Computed values

Ba₃SiSe₃SO (No. 8) by r2SCAN => unit cell volume (Z = 2) 542.0 Å³
Pt₇Au (No. 225) by LDA => unit cell volume (32 atoms) 481.5 Å³
Sr2CuGeSi2 (Fmmm) by PBEsol => unit cell volume (48 atoms) 1073 Å³, volume per atom 22.36 Å³
trigonal Te (No. 154) by PBEsol+D3 => unit cell volume (3 atoms) 92.75 Å³, volume per atom 30.92 Å³
Ta₂Fe₂Ru₃ (No. 139) by r2SCAN => unit cell volume 205.4 Å³, number of formula units Z 2
NbW₄ (No. 12) by PET-OMAD-S (machine-learned potential) => unit cell volume (10 atoms) 160.3 Å³
Zr₂N₂Se (No. 164) by vdW-DF2 => unit cell volume (5 atoms) 82.90 Å³
Pd₆CuAl₂ (No. 69) by HSE06 => unit cell volume 510.5 Å³, number of formula units Z 4
NiAuBi₃ (No. 11) by r2SCAN => unit cell volume (10 atoms) 250.1 Å³, volume per atom 25.01 Å³
AgCu₂Al₅ (No. 8) by r2SCAN => unit cell volume 236.0 Å³, number of atoms in the cell 16
Zr₂CrHf₂Mn (No. 63) by PBEsol => unit cell volume (24 atoms) 431.5 Å³
LaNd₂Ta₃O₁₂ (No. 36) by r²SCAN+rVV10 => unit cell volume 957.6 Å³, number of atoms in the cell 72